Computed values

| Compound | Space group | System | Theory | Result |
|---|---|---|---|---|
| tetragonal Pd$_2$LaGeSi | No. 107 | - | r2SCAN | lightness (L*) 71; a* value 0.00; CIE 1976 b* coordinate 6; CIELAB chroma 6 |
| trigonal HgO | No. 154 | - | r2SCAN | powder SHG coefficient 9.26 pm/V; max. d$_{SHG}$ (all polarizations parallel) 13.4 pm/V; Miller's rule coefficient Δ 0.088 pm/V |
| tetragonal Rh$_9$CrMo$_2$ | No. 123 | - | r2SCAN | ⟨q$_{Bader}$⟩(Mo) 1.05 e; ⟨q$_{Bader}$⟩(Cr) 0.99 e; ⟨q$_{Bader}$⟩(Rh) -0.34 e |
| hexagonal SnPd$_2$Ca | No. 194 | - | r2SCAN+D3(BJ)-ATM | formation energy from the elements -0.77 eV atom⁻¹ |
| Rb2CrSnCl6 | C2/m | - | r2SCAN+U+rVV10 | effective mass of electrons 6.90 m0 |
| orthorhombic AuYLaSi$_3$ | No. 69 | - | r2SCAN | lightness (L*) 75; a* value 0.00; CIE 1976 b* coordinate 5; CIELAB chroma 5 |
| cubic Fr$_2$SCl$_6$ | No. 225 | - | r2SCAN+rVV10 shifted to the HSE06 gap | E$_{onset}$ (direct absorption, α = 10/μm) 3.26 eV; direct absorption coefficient at 589 nm 0.00 per μm; theoretical maximum power conversion efficiency of a 0.5 μm thick solar cell from direct absorption 2.6 % |
| SrSnTeO6 | P312 | - | QSGW | calculated E$_g$^dir 6.551 eV |
| R-3c Al2O3(0001) on F-43m InP(111)B | - | - | r2SCAN+rVV10 with HSE06 band edges | VBO (Al$_2$O$_3$ − InP) -2.47 eV; CBO (Al$_2$O$_3$ − InP) 4.35 eV |
| orthorhombic AgYF$_4$ | No. 62 | - | r2SCAN | formation energy from the elements -3.39 eV atom⁻¹ |
| P-3m1 HfTe2(0001) on P63mc CdBr2(0001) [4H polytype] | - | - | r2SCAN+rVV10 | shortest nearest-neighbor distance across the interface 3.99 angstrom; interface dipole barrier 0.0559 eV |
| Ge-I | - | defect pair of substitutional tin and substitutional phosphorus | HSE06 | total magnetisation (charge state +1) 0 μ_B |
| triclinic NaSbTe$_3$O$_{12}$·H$_2$O | No. 1 | - | r2SCAN | formation energy from the elements -1.20 eV atom⁻¹ |
| monoclinic Sr$_3$Ge$_2$As$_4$ | No. 15 | - | r2SCAN+rVV10 | convex hull distance ΔE$_{hull}$ 11 meV atom⁻¹; cohesive energy per atom 3.87 eV atom⁻¹; density 4.74 g/cm^3 |
| rhombohedral Nb$_3$NaCl$_8$ | No. 166 | - | r2SCAN shifted to the HSE06 gap | refractive index for 589 nm light polarised normal to the c axis 2.25; n (E ∥ c, λ = 589 nm) 1.99 |
| monoclinic Cu$_3$MgCa$_3$ | No. 11 | - | r2SCAN | shortest Cu–Cu bond length 2.44 angstrom; Mg–Cu nearest-neighbor distance 2.63 angstrom; Ca–Cu nearest-neighbor distance 2.91 angstrom |
| SrLaAu2Ge2 | Imm2 | - | r2SCAN | Fermi-level DOS including spin-orbit effects 0.54 per eV per atom |
| triclinic C$_{32}$H$_{34}$N$_2$O$_2$S$_2$ | No. 2 | - | r2SCAN+rVV10 | convex hull distance ΔE$_{hull}$ 140 meV atom⁻¹; cohesive energy per atom 4.93 eV atom⁻¹; density 1.42 g/cm^3 |
| tetragonal Ga$_2$Te$_3$ | No. 109 | - | HSE06 + SOC | intrinsic Seebeck coefficient at 900 K -83 uV/K |
| mixed-valence perovskite CsAuBr₃ | - | - | r2SCAN+rVV10 shifted to the HSE06 gap | long-wavelength refractive index 3.34; high-frequency relative permittivity 11.2; birefringence Δn at long wavelengths 1.678; birefringence (λ = 589 nm) 1.213; E$_{onset}$ (direct absorption, α = 1/μm) 0.78 eV; calculated E$_{onset}$ − E$_g$ 0.05 eV |
| InGa3O6 | Cm | at 300 K | r2SCAN | 100 × F$_{cubic}$/F$_{harmonic}$ at classical thermal displacements 15; four-phonon scattering as a percentage of all scattering of heat-carrying phonons 11; wave-like tunneling share of κ$_L$ in percent 9 |
| monoclinic ZrS$_3$ | No. 11 | +2% strain along [100], no Poisson relaxation | r2SCAN+D3(BJ) | lowest q = 0 optical phonon frequency ν$_{opt}$ (minus sign if imaginary) 81.34 cm-1 |
| tetragonal SnY$_2$La | No. 123 | - | r2SCAN | λ at the reflectance dip 410 nm; reflectance at the dip minimum 40 % |
| tetragonal Zn$_2$Ir$_2$CoFeNb$_2$ | No. 115 | - | r2SCAN | N(E$_F$) 0.51 per eV per atom |